compound; symmetry; system; method; remark; result
cadmium hafnate; Cmcm; -; DFT-PBEsol; -; lowest optical phonon at the zone centre (negative if imaginary) 38.11 cm⁻¹
CaPtAl9; P63/mmc; -; DFT-r2SCAN; -; "reflectance (450 nm) 70 %; reflectance (550 nm) 67 %; reflectance (633 nm) 67 %; reflectance (650 nm) 67 %"
Ba4B2N4O; Cmce; Al-for-B substitution, sublattice concentration 1/8; DFT-PBEsol; doubtful: the cell isn't fully relaxed; substitution energy 3.36 eV
KSmSiSe4; P21; -; r2SCAN+rVV10 shifted to the HSE06 gap; 4f levels left out; "onset of direct absorption at 1 per μm 3.27 eV; calculated onset above band gap 0.27 eV; onset of direct absorption at 10 per μm 3.75 eV; direct absorption at 589 nm 0.00 per μm; efficiency of an ideal solar cell 0.5 μm thick by direct absorption 2.3 %"
SrIrIn4; Pmma; -; DFT-r2SCAN; -; states at Fermi level with spin-orbit coupling 0.24 per eV per atom
PdAu6Sn; Amm2; -; DFT-r2SCAN; -; "unscreened plasma energy of free electrons 5.82 eV; least unscreened plasma energy over polarisations 5.22 eV; plasmonic quality −ε1/ε2 at 633 nm 0.78; sunlight absorbed by an opaque piece 30 %; daylight through a 10 nm film 29 %; width of hyperbolic range 0.00 eV"
In8GaBi2; C2/m; -; DFT-r2SCAN; -; "interband ε2 (0.5 eV) 189; interband ε2 (0.75 eV) 112; interband ε2 (1 eV) 82; interband ε2 (1.25 eV) 58; interband ε2 (1.5 eV) 42; interband ε2 (2 eV) 25"
Mn3Pb3Se5Te; P3m1; -; MS0; -; net moment 1.25 μB/atom